With DFT-r2SCAN, we obtain for Al1 B1 Cu2 Se4 [I4̄] (at 300 K) a lattice thermal conductivity along the a axis within a single 100 nm grain of 2.4 W m-1 K-1, a lattice thermal conductivity along the b axis within a single 100 nm grain of 2.4 W m-1 K-1 and a κ_L ∥ c (within one 100 nm grain) of 2.3 W m-1 K-1.

With DFT-r2SCAN, we obtain for B2 Ba1 Ga2 O7 [Cmcm] (at 600 K) a lattice thermal conductivity along the a axis within a single 100 nm grain of 1.6 W m-1 K-1, a lattice thermal conductivity along the b axis within a single 100 nm grain of 1.8 W m-1 K-1 and a κ_L ∥ c (within one 100 nm grain) of 2.0 W m-1 K-1.

With DFT-r2SCAN, we obtain for In2 O6 W1 [P4₂/mnm] (at 600 K) a lattice thermal conductivity along the a axis within a single 100 nm grain of 4.4 W m-1 K-1, a lattice thermal conductivity along the b axis within a single 100 nm grain of 4.4 W m-1 K-1 and a κ_L ∥ c (within one 100 nm grain) of 4.2 W m-1 K-1.

Calculations on Ge2 Li4 N6 Sr3 [C2/m] (at 600 K) with DFT-r2SCAN yield a lattice thermal conductivity along the a axis within a single 100 nm grain of 1.5 W m-1 K-1, a lattice thermal conductivity along the b axis within a single 100 nm grain of 1.2 W m-1 K-1 and a κ_L ∥ c (within one 100 nm grain) of 1.5 W m-1 K-1.

Calculations on K2MgH4 [I4/mmm] (at 300 K) with DFT-r2SCAN yield a lattice thermal conductivity along the a axis within a single 100 nm grain of 6.3 W m-1 K-1, a lattice thermal conductivity along the b axis within a single 100 nm grain of 6.3 W m-1 K-1 and a κ_L ∥ c (within one 100 nm grain) of 2.4 W m-1 K-1.

With DFT-r2SCAN, we obtain for V4Co5Sb5 [I-4] (at 600 K) a lattice thermal conductivity along the a axis within a single 100 nm grain of 3.5 W m-1 K-1, a lattice thermal conductivity along the b axis within a single 100 nm grain of 3.5 W m-1 K-1 and a κ_L ∥ c (within one 100 nm grain) of 4.1 W m-1 K-1.

With DFT-r2SCAN, we obtain for indium tantalate (InTaO₄) [C2/m] (at 600 K) a lattice thermal conductivity along the a axis within a single 100 nm grain of 2.1 W m-1 K-1, a lattice thermal conductivity along the b axis within a single 100 nm grain of 4.2 W m-1 K-1 and a κ_L ∥ c (within one 100 nm grain) of 2.0 W m-1 K-1.

With DFT-r2SCAN, we obtain for Li4RuH6 [R-3c] (at 300 K) a lattice thermal conductivity along the a axis within a single 100 nm grain of 2.7 W m-1 K-1, a lattice thermal conductivity along the b axis within a single 100 nm grain of 2.7 W m-1 K-1 and a κ_L ∥ c (within one 100 nm grain) of 3.6 W m-1 K-1.

With DFT-r2SCAN, we obtain for CaP [P-62m] (at 600 K) a lattice thermal conductivity along the a axis within a single 100 nm grain of 3.3 W m-1 K-1, a lattice thermal conductivity along the b axis within a single 100 nm grain of 3.3 W m-1 K-1 and a κ_L ∥ c (within one 100 nm grain) of 3.5 W m-1 K-1.

With DFT-r2SCAN, we obtain for alpha-neodymium metaborate (at 600 K) a lattice thermal conductivity along the a axis within a single 100 nm grain of 4.2 W m-1 K-1, a lattice thermal conductivity along the b axis within a single 100 nm grain of 1.8 W m-1 K-1 and a κ_L ∥ c (within one 100 nm grain) of 1.8 W m-1 K-1.

With r²SCAN+rVV10, we obtain for CsNaSe [P4/nmm] (at 300 K) a lattice thermal conductivity along the a axis within a single 100 nm grain of 1.2 W m-1 K-1, a lattice thermal conductivity along the b axis within a single 100 nm grain of 1.2 W m-1 K-1 and a κ_L ∥ c (within one 100 nm grain) of 0.71 W m-1 K-1.

Calculations on BaLa2MnSe5 [I4/mcm] (at 300 K) with r²SCAN+rVV10 yield a lattice thermal conductivity along the a axis within a single 100 nm grain of 0.85 W m-1 K-1, a lattice thermal conductivity along the b axis within a single 100 nm grain of 0.85 W m-1 K-1 and a κ_L ∥ c (within one 100 nm grain) of 0.71 W m-1 K-1.

With DFT-r2SCAN, we obtain for Ge1 O5 Sc2 [C2/c] (at 600 K) a lattice thermal conductivity along the a axis within a single 100 nm grain of 3.8 W m-1 K-1, a lattice thermal conductivity along the b axis within a single 100 nm grain of 3.4 W m-1 K-1 and a κ_L ∥ c (within one 100 nm grain) of 3.6 W m-1 K-1.

With DFT-r2SCAN, we obtain for EuBi2O4Cl [P4/mmm] (at 300 K) a lattice thermal conductivity along the a axis within a single 100 nm grain of 7.8 W m-1 K-1, a lattice thermal conductivity along the b axis within a single 100 nm grain of 7.8 W m-1 K-1 and a κ_L ∥ c (within one 100 nm grain) of 0.94 W m-1 K-1.

Calculations on MgCdSe2 [Cm] (at 300 K) with r²SCAN+rVV10 yield a lattice thermal conductivity along the a axis within a single 100 nm grain of 2.1 W m-1 K-1, a lattice thermal conductivity along the b axis within a single 100 nm grain of 3.4 W m-1 K-1 and a κ_L ∥ c (within one 100 nm grain) of 2.4 W m-1 K-1.